DFT results

cesium tin chloride (CsSn₂Cl₅) (I4/mcm) by r2SCAN+rVV10 shifted to the HSE06 gap → refractive index at 589 nm (across c) 2.12, refractive index at 589 nm (along c) 2.03
HgOsBr6 (C2/c) by r2SCAN+rVV10 shifted to the HSE06 gap → refractive index at 589 nm (along b) 3.05, refractive index at 589 nm (at 9° from a) 3.06, refractive index at 589 nm (nearly perpendicular to the ab plane) 3.48
Ba₅OSe₄ (I4) by r2SCAN+rVV10 shifted to the HSE06 gap → refractive index at 589 nm (across c) 2.28, refractive index at 589 nm (along c) 2.29
lutetium iridium oxide (Lu₆IrO₁₂) (R3̄) by r2SCAN shifted to the HSE06 gap → refractive index at 589 nm (across c) 3.14, refractive index at 589 nm (along c) 3.48
KHg(CN)₂Cl·H₂O (Pnma) by r2SCAN+rVV10 shifted to the HSE06 gap → refractive index at 589 nm (along a) 1.70, refractive index at 589 nm (along b) 1.67, refractive index at 589 nm (along c) 1.82
β-Zn₂P₂O₇ by r2SCAN shifted to the HSE06 gap → refractive index at 589 nm (at 13° from c) 1.69, refractive index at 589 nm (along b) 1.72, refractive index at 589 nm (at 28° from a) 1.72
AlW3O8 (P-1) by r2SCAN+U shifted to the HSE06 gap → refractive index at 589 nm (at 23° from c) 2.53, refractive index at 589 nm (at 35° from b) 2.63, refractive index at 589 nm (at 32° from a) 3.17
NaFe2(SO3)2(OH)·H2O (P-1) by r2SCAN+U+rVV10 shifted to the HSE06 gap → refractive index at 589 nm (at 47° from b) 1.68, refractive index at 589 nm (at 28° from c) 1.78, refractive index at 589 nm (at 10° from a) 1.79
LiAgZrF6 (P-31c) by r2SCAN shifted to the HSE06 gap → refractive index at 589 nm (across c) 1.53, refractive index at 589 nm (along c) 1.52
rubidium europium fluoride (Rb₂EuF₆) (P3̄m1) by r2SCAN shifted to the HSE06 gap → refractive index at 589 nm (across c) 1.85, refractive index at 589 nm (along c) 1.67
lithium chromium protactinium oxide (Li₂Cr₂PaO₇) (Cm) by r2SCAN+U shifted to the HSE06 gap → refractive index at 589 nm (perpendicular to the ab plane) 2.33, refractive index at 589 nm (along b) 2.46, refractive index at 589 nm (along a) 2.81
Sr3InCrO6 (R-3c) by r2SCAN+U shifted to the HSE06 gap → refractive index at 589 nm (across c) 1.96, refractive index at 589 nm (along c) 2.07
barium lanthanum selenide (Ba₂La₂Se₅) (Cmce) by r2SCAN+rVV10 shifted to the HSE06 gap → refractive index at 589 nm (along a) 2.71, refractive index at 589 nm (along b) 2.82, refractive index at 589 nm (along c) 2.81
K3Ag3Ta2S8 (C2/c) by r2SCAN+rVV10 shifted to the HSE06 gap → refractive index at 589 nm (nearly perpendicular to the ab plane) 2.25, refractive index at 589 nm (at 10° from a) 2.31, refractive index at 589 nm (along b) 2.35
Cr14MoO24 (P-1) by r2SCAN+U shifted to the HSE06 gap → refractive index at 589 nm (at 29° from b) 2.45, refractive index at 589 nm (at 33° from a) 2.71, refractive index at 589 nm (at 49° from c) 2.88
Nd3NiGaS7 (P63) by r2SCAN shifted to the HSE06 gap → refractive index at 589 nm (across c) 2.60, refractive index at 589 nm (along c) 2.65